Crystal & Method & Work of separation (WoS) [J/m^2] & d$_{min}$ (film–substrate) [Å] & Interface dipole [eV] \\
\hline
orthorhombic NdRhO$_3$ (011)/monoclinic Ga$_2$O$_3$ (100) junction & r2SCAN+rVV10 & 1.32 & 1.90 & -0.985 \\